Formula  Space group  Case  Functional  Remark  Result
TlFeO₃  R3̄  +2.25% shear deformation between [11̄00] and [112̄0]  r2SCAN  -  magnetic moment per atom 0.00 Bohr magnetons per atom
CeCN₂F  Cmcm  -  r2SCAN shifted to the HSE06 gap  -  index of refraction along a at a wavelength of 589 nm 1.81; b-axis refractive index at 589 nm 2.17; refractive index along the c axis at 589 nm 1.88
Al₂Se₃  Cc  Seᵢ  r2SCAN with HSE06 band edges  further charges may be stable  ε(0/−2) − E_v 1.74 eV; E_c − ε(0/−2) 1.15 eV
WSc₂Ba₃O₉  P3̄m1  electron carriers  r2SCAN + spin-orbit coupling  -  largest ratio of power factor to scattering time at room temperature 27 ×10¹⁰ W/(m K² s); largest ratio of power factor to scattering time at 600 K 43 ×10¹⁰ W/(m K² s); largest ratio of power factor to scattering time at 900 K 48 ×10¹⁰ W/(m K² s)
Al₄Pd₂LaSi  P4/nmm  Au_Pd (5-fold site), substitution level 1/8  PBEsol  -  density of electronic states g(E) within roughly 0.4 eV on either side of the Fermi level 0.351 states/eV per atom
Ni4Au2Sn7  C2/m  -  r2SCAN  -  shear elastic modulus 45.7 GPa; elastic modulus (E) 120 GPa; Poisson ratio (ν) 0.31; calculated density 9.66 g/cm^3; bulk modulus −V(∂P/∂V) 104 GPa; A_U 0.13
AlBiS₂  P3m1  -  r2SCAN+rVV10  -  E_exf 66.1 meV/Å^2; exfoliation energy 175 meV/atom; exfoliation energy relative to a lower-energy bulk stacking 73.0 meV/Å^2; monolayer DOS at E_F 0.12 per eV per atom; vacuum level difference between the two sides of the monolayer 3.62 eV
Al₂MgSiN₄  I4̄2m  Ni_Mg  r2SCAN with HSE06 band edges  -  ε(+2/+1) − E_v 0.09 eV; E_c − ε(+2/+1) 4.39 eV; ε(+1/0) − E_v 1.54 eV; E_c − ε(+1/0) 2.95 eV; ε(0/−1) − E_v 3.60 eV; E_c − ε(0/−1) 0.88 eV
vacancy-ordered double perovskite SnRb₂Br₆  Fm3̄m  electron carriers  r2SCAN + spin-orbit coupling  -  thermoelectric power (TEP) at 600 K with doping of 1e+18 per cubic centimetre -448 μV/K; thermoelectric power (TEP) at 600 K with doping of 1e+19 per cubic centimetre -255 μV/K; thermoelectric power (TEP) at 600 K with doping of 1e+20 per cubic centimetre -96 μV/K
Zn2SiO4  I-42m  -  r2SCAN  -  electron Fröhlich coupling constant 1.59; binding energy of the electron polaron 108 meV; electron effective mass including polaronic renormalisation 0.50 m0; dimensionless Fröhlich hole–phonon coupling constant 3.63; hole polaron binding energy 253 meV; polaron mass for holes 4.5 m0
IrTiBaO₆  P312  T = 600 K  r2SCAN  -  phonon frequency below which 50% of the heat is carried for a grain size of 100 nm 51 cm⁻¹; phonon frequency below which 90% of the heat is carried for a grain size of 100 nm 153 cm⁻¹
Zr3PtS6Se2  P3m1  -1.5% biaxial strain in the (0001) plane  B3PW91  -  computed E_g^dir 2.251 eV
quartz (SiO₂)  P3₂21  Liᵢ-C_Si  HSE06  C_Si–Li_i can rearrange into a lower defect; some electrons of C_Si(-2) may be the host's own; the host may rearrange around C_Si(-2); the host may rearrange around Li_i(-1)  complex binding energy (Fermi energy at the conduction band edge, energy released on pairing) 1.77 eV
CsTlNpBr6  P-31c  -  r2SCAN+U  -  neptunium 5f occupation number per atom 3.8; centre of gravity of the occupied Np 5f states with respect to the top of the valence band -1.10 eV; bromine 4p occupation number per atom 5.4; centre of gravity of the occupied Br 4p states with respect to the top of the valence band -1.31 eV
eta2-CuAl  C2/m  at 600 K  r2SCAN  metallic, and in good metals electrons carry most of the heat; by r2SCAN, their part is 150 W/(m K) at 300 K; the lattice part leaves out scattering by electrons, so may be too high  κ_ph 2.5 W/m-K; phonon thermal conductivity of the isotopically pure crystal 2.5 W/m-K; lattice contribution to the thermal conductivity with 100 nm grains 1.9 W/m-K; lattice thermal diffusivity 0.85 mm²/s; volumetric specific heat at constant volume 2.95 MJ/(m³ K); C_v-weighted anharmonic phonon linewidth as % of frequency 5.1
Zr3Cr2Ga6  Pmmn  (111) surface  r2SCAN  -  E_surf 1.68 J m-2
C₁₅H₁₀N₄O₂  P1̄  -  HSE06  -  computed band gap 3.33 eV
Ga₄Sc₃HfSb₄  I4mm  -  r2SCAN  -  lowest optical-branch frequency at the BZ center (negative for an imaginary mode) 25.13 cm⁻¹
glassy La₂O₃/HfO₂-doped ZrO₂ (8.7 mol% La₂O₃ and 8.7 mol% HfO₂)  -  -  r2SCAN+rVV10  a learned potential made the glass  mass density (ρ) 5.93 g/cm^3
BaO₆  C2/c  -  r2SCAN  -  bulk modulus 25 GPa
AgMg₂Ge₂  P4/mbm  -  r2SCAN  -  N(E_F) 0.29 per eV per atom
Sn₃BaS₄  Pm  -  r2SCAN  signs depend on the cell's orientation  SHG coefficient d33 -37.6 pm/V; SHG coefficient d12 34.5 pm/V; SHG coefficient d32 22.4 pm/V; SHG coefficient d11 22.0 pm/V; SHG coefficient d31 8.24 pm/V; SHG coefficient d13 3.52 pm/V
VCsSe₃  C222₁  -  r2SCAN+rVV10  -  plasma energy ħω_p 1.48 eV; root-mean-square Fermi velocity 3.09 ×10⁵ m/s; ρ_0λ product 75.3 ×10⁻¹⁶ Ω m²; plasma frequency along the direction where it is lowest 0.62 eV; maximum plasma energy ħω_p 2.35 eV; resistivity scaling figure of merit ρλ for the best axis 32.3 ×10⁻¹⁶ Ω m²
Mg₂GeO₄  Fd3̄m  Ge 3d core level, reference: germanium, in space group 227  r2SCAN  -  binding energy relative to the valence band maximum 28.81 eV; ΔBE -0.55 eV; initial-state contribution to the binding energy shift -1.97 eV; final-state contribution to the core-level shift 1.42 eV